First-principles data

Calculations on LuSbSe [I4/mmm] with CAM-B3LYP+SOC yield a cell volume (12 atoms) of 298.0 Å³. Calculations on Hf5Sn2 [Cmcm] with r2SCAN meta-GGA yield a cell volume (Z = 4) of 627.5 Å³. With r2SCAN+rVV10, we obtain for RbAuSe [Pmma] a unit cell volume of 186.8 Å³ and a number of atoms in the cell of 6. With r2SCAN meta-GGA, we obtain for Ni₄SnSb [P4mm, tetragonal] a cell volume (Z = 1) of 85.21 Å³ and a volume per atom of 14.20 Å³.